With HSE, we obtain for Si_Sb-V_Sb in zinc-blende gallium antimonide (remark: Si_Sb–v_Sb can rearrange into a lower defect; v_Sb can rearrange into a lower defect) a complex binding energy (isolated defects minus complex) for (Si_Sb-V_Sb)²⁺ formed from Si_Sb⁻ + V_Sb⁺ + 2 h⁺ of 0.51 eV and a complex binding energy (isolated defects minus complex) for (Si_Sb-V_Sb)⁰ formed from Si_Sb⁻ + V_Sb⁺ of 0.33 eV.
Calculations on S_O-K_i in alpha-quartz silicon dioxide with r²SCAN (remark: S_O–K_i(+1) is lower with its parts further apart) yield a complex binding energy (isolated defects minus complex) for (S_O-K_i)⁺ formed from S_O⁰ + K_i⁺ of 0.01 eV.